Calculated properties

When La$_4$N$_2$S$_3$ (C2/c) is calculated with hybrid DFT (HSE06), the theoretical lowest direct bandgap is 2.66 eV and the theoretical band-gap energy (incl. SOC) is 2.58 eV.
When C$_8$H$_7$NO$_3$ (Pc) is calculated with r²SCAN+rVV10, the nearest-neighbour bond length d(H–O) is 1.01 Å, the nearest-neighbour bond length d(H–N) is 1.02 Å, the nearest-neighbour bond length d(C–H) is 1.08 Å, the nearest-neighbour bond length d(C–O) is 1.23 Å, the nearest-neighbour bond length d(C–N) is 1.34 Å and the minimum C–C interatomic distance is 1.38 Å.